Simulation summary

Calculations on La3Sc2Al3O12 (Ia-3d) with r2SCAN+U ΔSCF, scaled to measurement yield an estimated E_abs (Ce³⁺, lowest 4f→5d) of 2.47 eV. Calculations on SrCaW2O8 (C2/m, No. 12) with r2SCAN+U ΔSCF, scaled to measurement yield an estimated E_abs (Ce³⁺, lowest 4f→5d) of 3.58 eV.